Simulation summary

According to Stillinger-Weber (force field), 4H-zinc sulfide (shear strain of +5.4% between the [0001] and [11̄00] directions) has an E_strained − E_unstrained of 4.044 meV/atom and a shear stress τ of 1.303 GPa.